DFT results

| formula | case | theory | largest principal value of the PBEsol BTE lattice thermal conductivity tensor at 300 K [W/m·K] | directionally averaged isotopically pure lattice thermal conductivity κ_lat at 300 K from the Boltzmann transport equation with the PBEsol functional [W/m·K] | relative contribution of four-phonon processes to the scattering of heat-carrying modes at 300 K, from the Boltzmann transport equation with the PBEsol functional [%] | MFP above which phonons contribute half of κL at 300 K from the Boltzmann transport equation with PBEsol [nm] | lattice thermal conductivity along the a axis at 300 K from the Boltzmann transport equation with the PBEsol functional [W/m·K] | κph,b (300 K, PBEsol BTE) [W/m·K] |
|---|---|---|---|---|---|---|---|---|
| chalcopyrite BeSnP₂ | temperature: 300 | DFT (PBEsol) | 32.03 | 35.53 | 7.2 | 425.6 | 32.03 | 32.03 |